Computed values

Ba2Fe4P3Br3 (#38) by DFT-PBEsol → unit cell volume (Z = 2) 529.9 Å³
Ba3Pd2 (#148) by DFT-r2SCAN → cell volume V (hexagonal axes) 1609 Å³, number of atoms in the cell 45
Ba2AuAs (#166) by DFT-r2SCAN → unit-cell volume (hexagonal axes) 455.1 Å³, number of formula units Z 3, volume per atom 37.92 Å³
Pb6Te3Se2S (#25) by DFT-HSE06 → unit cell volume (Z = 1) 380.8 Å³
LaScAl2O6 (#123) by MACE-MPA-0+D3(BJ) (machine-learned potential) → cell volume V (10 atoms) 101.5 Å³
L12 Cu3Al by DFT-PBE → unit-cell volume 50.27 Å³, number of formula units Z 1
HfZrTa2Ge2 (I4mm) by PET-MAD-S 1.6 (machine-learned potential) → unit cell volume (12 atoms) 221.3 Å³
InGaHfF6 (C2) by DFT-r2SCAN → unit-cell volume (18 atoms) 356.2 Å³
Au4Ga3Sb3 (P3m1) by DFT-r2SCAN → cell volume (Z = 1) 221.2 Å³
AgAlS2 (silver aluminium sulfide) (#156) by r²SCAN+rVV10 → unit cell volume 72.48 Å³, number of formula units Z 1, volume per atom 18.12 Å³
altaite (lead telluride) by PET-OMat-S (machine-learned potential) → unit cell volume 283.9 Å³, number of formula units Z 4
W3MoS8 (P-6m2) by GFN1-xTB (tight binding) → cell volume (12 atoms) 205.7 Å³
GaLu3O6 (#146) by DFT-r2SCAN → volume of the conventional unit cell (hexagonal axes) 377.8 Å³, number of formula units Z 3
CaGa2As2 (#10) by DFT-r2SCAN → unit cell volume 457.0 Å³, number of atoms in the cell 20
LiPtIn2 (Fm-3m) by DFT-r2SCAN → unit cell volume (Z = 4) 280.4 Å³
ScPtPdIn (#216) by BEEF-vdW → unit-cell volume (Z = 4) 290.6 Å³
Tl3Ho2PuS6 (#12) by r²SCAN+rVV10 → unit cell volume 621.1 Å³, number of atoms in the cell 24, volume per atom 25.88 Å³
MoSiO5 (#128) by r²SCAN+rVV10 → unit cell volume 766.1 Å³, number of formula units Z 8
NiPdBe (#129) by r²SCAN+rVV10 → unit cell volume 64.50 Å³, number of formula units Z 2, volume per atom 10.75 Å³
Mo5RuCuAl (#25) by PET-OMat-S (machine-learned potential) → cell volume V (8 atoms) 118.5 Å³
Na3CrF6 (sodium hexafluorochromate(III)) (#163) by DFT-PBEsol → conventional cell volume (Z = 2) 272.3 Å³
Y3Ni2Ga2 (Pbcm) by DFT-r2SCAN → unit cell volume 556.4 Å³, number of atoms in the cell 28, volume per atom 19.87 Å³
ScAgCr2O8 (I-4m2) by DFT-HSE06 → volume of the unit cell 300.0 Å³, number of atoms in the cell 24
Na3SrMnO5 (#1) by DFT-r2SCAN → cell volume V 129.5 Å³, number of atoms in the cell 10